First-principles data

InAlN2 (space group Cmmm) / DFT (PBEsol) / cell volume 336.8 Å³ / number of formula units Z 8 / volume per atom 10.53 Å³
In3As2Sb (space group P31m) / PET-OMat-S+D3(BJ) (machine-learned potential) / volume of the unit cell 368.4 Å³ / number of formula units Z 2
SnGeSe2 (space group C2) / DFT (PBEsol) / unit cell volume 771.3 Å³ / number of formula units Z 8
NbTaGeSi3 (space group P4mm) / SevenNet-0 (machine-learned potential) / cell volume V 92.75 Å³ / number of atoms in the cell 6
CuGe3N4 (space group Aea2) / r²SCAN+rVV10 / conventional cell volume (Z = 8) 755.8 Å³
AuK2As (space group Cmcm) / PET-MAD-S 1.6 (machine-learned potential) / cell volume V (16 atoms) 471.5 Å³
ZnW6SiSe6 (space group P-6) / GFN1-xTB (tight binding) / volume of the unit cell 278.8 Å³ / number of atoms in the cell 14 / volume per atom 19.92 Å³
VTaSi2 (space group P2/m) / r2SCAN meta-GGA / volume of the unit cell (4 atoms) 56.95 Å³
HgCdSSe (space group R3m) / PBE+D3 / cell volume V (hexagonal axes) 332.2 Å³ / number of formula units Z 3
Ga3PAs2 (space group P63mc) / DFT (PBEsol) / volume of the conventional unit cell (12 atoms) 261.2 Å³
Yb6O6SeS2 (space group P-31m) / r²SCAN-L / unit cell volume (15 atoms) 234.7 Å³ / volume per atom 15.65 Å³
CaBaH4 (space group P4/nmm) / HSEsol / conventional cell volume 183.6 Å³ / number of formula units Z 2
Hf2AgAuCu8 (space group P-4m2) / r2SCAN meta-GGA / unit-cell volume (Z = 1) 163.8 Å³
InPt2Mg2Sc5 (space group P4/mbm) / r2SCAN meta-GGA / cell volume 450.2 Å³ / number of formula units Z 2
Al2MgSe4 (space group I-4) / r²SCAN+rVV10 / unit cell volume 351.7 Å³ / number of formula units Z 2
AgPdSc2 (space group Immm) / SevenNet-0 (machine-learned potential) / cell volume 154.2 Å³ / number of formula units Z 2
Ru3CoY2 (space group R-3m) / r²SCAN+rVV10 / cell volume (hexagonal axes, Z = 3) 305.5 Å³ / volume per atom 16.97 Å³
Rb2TeBr4I2 (space group C2/m) / BEEF-vdW / cell volume (Z = 2) 767.4 Å³
K3Cs3BrCl2I3 (space group Cm) / r2SCAN meta-GGA / unit cell volume 1068 Å³ / number of atoms in the cell 24
Sn3Mn3La2Sr (space group P4/nmm) / r2SCAN meta-GGA / volume of the unit cell 485.8 Å³ / number of atoms in the cell 18
ZnAs2 (space group P41212) / r2SCAN meta-GGA / cell volume (Z = 8) 559.7 Å³ / volume per atom 23.32 Å³
SmSF (space group P4/nmm) / DFT (PBE) / volume of the unit cell 105.1 Å³ / number of formula units Z 2
FeNiF6 (space group Fm-3m) / r²SCAN+U / unit cell volume (Z = 4) 434.9 Å³ / volume per atom 13.59 Å³
stannite ZnCu2GeSe4 / HSE06 hybrid DFT / unit cell volume (16 atoms) 353.4 Å³ / volume per atom 22.08 Å³